{"compound": "LaRhTiO6", "space_group": "No. 5", "method": "r2SCAN", "hull distance [meV per atom]": 92, "cohesive energy E_c [eV/atom]": 5.91, "density ρ [g/cm³]": 5.51}
{"compound": "MgCdTe2", "space_group": "Pmn21", "system": "Te on Cd's site", "method": "r2SCAN+rVV10 with HSE06 band edges", "number of unpaired electrons in the +2 charge state": 0.00, "number of unpaired electrons in the +1 charge state": 1, "number of unpaired electrons in the 0 charge state": 0.00, "number of unpaired electrons in the -2 charge state": 0.00}
{"compound": "Y2PtZn3", "space_group": "No. 25", "method": "r2SCAN", "volume-normalised absorption cross-section of a small spherical particle in water over 400–700 nm [μm²/μm³]": 33, "volume-normalised absorption cross-section of a small spherical particle in water over 700–1350 nm [μm²/μm³]": 4.4}
{"compound": "CsAgAmTe3", "space_group": "No. 63", "method": "r2SCAN+rVV10", "density of states at the Fermi energy including spin-orbit interaction [per eV per atom]": 0.55}
{"compound": "TaNb2Rh5", "space_group": "No. 55", "method": "r2SCAN", "λ at the reflectance dip [nm]": 560, "reflectance at the dip [%]": 56}
{"compound": "Cu2Bi2O2SSe", "space_group": "No. 99", "system": "+1.2% [001] uniaxial strain", "method": "r2SCAN+D3(BJ)", "a-axis length [angstrom]": 3.859, "unit-cell parameter c [angstrom]": 8.843, "density ρ [g/cm³]": 8.674, "average nearest-neighbor distance ⟨d_NN⟩ [angstrom]": 2.349, "d_min(S–first shell) [angstrom]": 2.348, "first-shell S bond distance (max.) [angstrom]": 2.348}
{"compound": "Ba2NiAu", "space_group": "No. 38", "method": "r2SCAN", "bare plasma frequency ω_pl [eV]": 3.31, "root-mean-square Fermi velocity [×10⁵ m/s]": 4.39, "ρ_0λ product [×10⁻¹⁶ Ω m²]": 21.4, "smallest principal plasma frequency [eV]": 2.42, "largest principal plasma frequency [eV]": 4.07, "best-axis ρλ [×10⁻¹⁶ Ω m²]": 15.4}
{"compound": "HfTiNb2C4", "space_group": "P2/m", "method": "r2SCAN", "density of states at the Fermi energy including spin-orbit interaction [per eV per atom]": 0.31, "atomization energy per atom with SOC [eV/atom]": 7.57}
{"compound": "Ba7Ti2Nb4O21", "space_group": "R-3m", "method": "r2SCAN", "heat of formation [eV/atom]": -3.27}
{"compound": "Np2Co2In", "space_group": "No. 127", "method": "r2SCAN", "magnetic moment per atom [μB/atom]": 1.21}
{"compound": "CaAu2GeSe2S2", "space_group": "No. 5", "method": "r2SCAN and r2SCAN+rVV10", "remark": "signs depend on the cell's orientation", "Pockels tensor component r61 [pm/V]": -0.39, "Pockels tensor component r52 [pm/V]": -0.05}
{"compound": "FeAlF6", "space_group": "No. 148", "system": "temperature: 300", "method": "Boltzmann equation in r2SCAN+U", "r2SCAN+U BTE mode-averaged phonon linewidth normalized by frequency at room temperature [%]": 1.80, "proportion of κ_lat due to intermode phonon tunnelling at room temperature (Boltzmann transport, r²SCAN+U) [%]": 4.00}
{"compound": "α-silicon nitride", "space_group": "No. 159", "system": "Al interstitial", "method": "r2SCAN with HSE06 band edges", "charge-state transition level (+3/+2) referenced to the VBM [eV]": 1.88, "charge-state transition level (+3/+2) under the CBM [eV]": 4.26, "charge-state transition level (+2/+1) referenced to the VBM [eV]": 2.70, "charge-state transition level (+2/+1) under the CBM [eV]": 3.44}
{"compound": "Heusler LiAg2Sn", "method": "r2SCAN", "heat of formation [eV/atom]": -0.19}
{"compound": "Th2OsInPb", "space_group": "No. 11", "method": "r2SCAN", "bulk resistivity times mean free path along the axis where the product is largest [×10⁻¹⁶ Ω m²]": 33.9}
{"compound": "VFeIr2", "space_group": "No. 123", "method": "r2SCAN", "principal EFG component V_zz at the V site [×10²¹ V/m²]": 0.21, "asymmetry parameter η of the V EFG tensor": 0.00, "highest ν_NQR(V) [MHz]": 0.056, "principal EFG component V_zz at the Fe site [×10²¹ V/m²]": 1.15, "asymmetry parameter η of the Fe EFG tensor": 0.00}
{"compound": "Li17Mg5Pd7Ge7Te4", "space_group": "No. 160", "method": "r2SCAN+rVV10, for the best-conducting or the mean polarisation", "lowest plasmon energy ħω_p (highest-conductivity or averaged polarization) [eV]": 2.06}
{"compound": "Ti2RuAl", "space_group": "P4/mmm", "method": "r2SCAN", "principal EFG component V_zz at the Ti site [×10²¹ V/m²]": -1.64, "asymmetry parameter η of the Ti EFG tensor": 0.00, "Ti NQCC (absolute value) [MHz]": 9.82, "highest ν_NQR(Ti) [MHz]": 2.10, "principal EFG component V_zz at the Ru site [×10²¹ V/m²]": -1.49, "asymmetry parameter η of the Ru EFG tensor": 0.00}
{"compound": "B2Al4Sb5As", "space_group": "No. 156", "method": "HSE06", "electron effective mass [m0]": 0.15}
{"compound": "Au2SbS2", "space_group": "No. 12", "method": "r2SCAN+rVV10", "Pugh ratio (K/G)": 4.76, "speed of longitudinal sound waves [km s⁻¹]": 2.29, "sound velocity v_T (shear mode) [km s⁻¹]": 0.93, "Debye velocity [km s⁻¹]": 1.05, "Debye temperature θ_D [K]": 108, "minimal lattice thermal conductivity (k_min) [W m⁻¹ K⁻¹]": 0.28}
{"compound": "BaMg9Al3", "space_group": "No. 12", "method": "r2SCAN", "density of states at the Fermi level [per eV per atom]": 0.33}
{"compound": "AuAlTe", "space_group": "No. 12", "system": "T = 600 K", "method": "r2SCAN+rVV10", "median mean free path of heat-carrying phonons [nm]": 19, "median v_g of heat-carrying phonons [km s⁻¹]": 1.7, "thermal-conductivity-weighted median phonon lifetime [ps]": 10}
{"compound": "TaMoCo5Ni", "space_group": "P4/mmm", "method": "r2SCAN+rVV10", "heat of formation [eV/atom]": -0.01}
{"compound": "Y4CoCu3", "space_group": "Pmm2", "method": "r2SCAN", "bulk resistivity times mean free path along the axis where the product is largest [×10⁻¹⁶ Ω m²]": 37.6, "charge-current spin polarization P_j [%]": 18}